{"compound": "Ti2CuSb3", "space_group": "P-4m2", "method": "r²SCAN", "electric field gradient (EFG) Vzz at titanium nuclei [×10²¹ V/m²]": -0.65, "EFG asymmetry parameter η at the Ti site": 0.63, "magnitude of e²qQ/h at the Ti site [MHz]": 3.86, "frequency of the uppermost Ti NQR line [MHz]": 0.793, "electric field gradient (EFG) Vzz at copper nuclei [×10²¹ V/m²]": 1.92, "EFG asymmetry parameter η at the Cu site": 0.00}
{"compound": "Y3Si2", "space_group": "Immm", "method": "r²SCAN", "electric field gradient (EFG) Vzz at silicon nuclei [×10²¹ V/m²]": -3.43}
{"compound": "NaGdMgWO6", "space_group": "P21", "method": "r²SCAN", "electric field gradient (EFG) Vzz at tungsten nuclei [×10²¹ V/m²]": 7.72, "EFG asymmetry parameter η at the W site": 0.41}
{"compound": "Ba3Rh2IrO9", "space_group": "R-3m", "method": "r²SCAN", "electric field gradient (EFG) Vzz at rhodium nuclei [×10²¹ V/m²]": 10.4, "EFG asymmetry parameter η at the Rh site": 0.00}